DFT results

TlSrCl$_3$ (Pnma, no. 62); r2SCAN+rVV10; bulk modulus: 22 GPa
PtAuBi2 (P-3m1); r2SCAN+rVV10; bulk modulus: 100 GPa
NiRhAl$_4$ (P3m1, no. 156); PET-OMat-S (machine-learned potential); bulk modulus: 117 GPa
D023 ZrAl$_3$ (I4/mmm, no. 139); r²SCAN; bulk modulus: 110 GPa
Y$_2$CoGa$_3$ (Cm, no. 8); r²SCAN; bulk modulus: 80 GPa
Sr2AlGeAs (P21/m); r2SCAN+rVV10; bulk modulus: 37 GPa
KIrS$_2$ (P$\bar{3}$m1, no. 164); PET-MAD-S 1.6 (machine-learned potential); bulk modulus: 69 GPa
NbNi5 (Cmmm); r²SCAN; bulk modulus: 226 GPa
BaAuSi (P2$_1$3, no. 198); r²SCAN; bulk modulus: 63 GPa
Mg$_3$Ir$_2$Cu (Cmmm, no. 65); r²SCAN; bulk modulus: 128 GPa
MoPt$_2$Ge$_2$Si (Pmc2$_1$, no. 26); r²SCAN; bulk modulus: 187 GPa
Ra$_2$SiO$_4$ (C2/m, no. 12); r²SCAN; bulk modulus: 68 GPa
Mn4CrTe8 (C2/m); r2SCAN+rVV10; bulk modulus: 44 GPa
C10H7N5O2 (Cc); r2SCAN+rVV10; bulk modulus: 14 GPa
Rh4SiP (R-3m); PBEsol; bulk modulus: 241 GPa
CrPd$_2$Pt$_8$ (C2/m, no. 12); r²SCAN; bulk modulus: 240 GPa